Crystal; Space group; Theory; Result
MgCoSi; Pnma; r²SCAN; "unit cell volume 164.4 Å³; number of atoms in the cell 12"
lanthanum palladium germanide (LaPd3Ge); Imma; GGA-PBEsol; unit cell volume (20 atoms) 388.7 Å³
CdHgSeTe; R3m; PET-OMAD-S (machine-learned potential); "unit cell volume (hexagonal axes) 376.5 Å³; number of formula units Z 3"
RuCu4; R-3m; r²SCAN+rVV10; "unit cell volume (hexagonal axes) 178.7 Å³; number of atoms in the cell 15; volume per atom 11.92 Å³"
MnFePtPd9; P3m1; GGA-PBE; unit cell volume (Z = 1) 180.8 Å³
Nb3Sc6LiNa2N12; Fmm2; HSE; "unit cell volume (Z = 4) 1081 Å³; volume per atom 11.26 Å³"
Cs2NaTaTe3Se; Cm; GGA-PBEsol; "unit cell volume 619.0 Å³; number of formula units Z 2; volume per atom 38.69 Å³"
α-GaPO4; P3121; GGA-PBE; "unit cell volume 244.7 Å³; number of formula units Z 3"
tantalum silver fluoride (Ta2AgF12); P-1; vdW-DF3-opt2; "unit cell volume (Z = 1) 219.4 Å³; volume per atom 14.63 Å³"
scandium zirconium nitride (ScZr3N4); Pm-3m; r²SCAN; "unit cell volume 94.96 Å³; number of atoms in the cell 8; volume per atom 11.87 Å³"
AlSbO3S; Cmcm; r²SCAN+rVV10; unit cell volume (Z = 4) 373.2 Å³
yttrium orthotantalate (YTaO4); P-4m2; SevenNet-l3i5 (machine-learned potential); unit cell volume (Z = 1) 69.73 Å³